Calculated properties

* cubic Laves phase HoPt$_{2}$: AM05 unit cell volume 431.3 Å³, number of atoms in the cell 24
* intermetallic La$_{2}$Ag$_{2}$Sn$_{3}$ (space group Cmcm): r2SCAN conventional cell volume 739.2 Å³, number of atoms in the cell 28, volume per atom 26.40 Å³
* intermetallic TiTaNb$_{2}$ (space group Pmmm): PBEsol conventional cell volume (4 atoms) 68.78 Å³
* LaCoBe2 (space group Cmmm): r2SCAN+rVV10 conventional cell volume (Z = 2) 136.5 Å³